crystal, symmetry, functional, result
Ta₂Rh₃, "Fdd2, No. 43", r2SCAN, NN Ta–Rh separation 2.60 Å
Ni4Cu2Zn3, C2/m, r2SCAN, NN Ni–Zn separation 2.47 Å; NN Ni–Cu separation 2.48 Å
NbVMoO₆, "C2/c, No. 15", r²SCAN+U, NN Nb–O separation 1.94 Å; NN V–O separation 1.99 Å; NN Mo–O separation 2.03 Å
EuY₂Te₄, "P2/m, No. 10", r²SCAN+rVV10, NN Y–Te separation 3.03 Å; NN Eu–Te separation 3.19 Å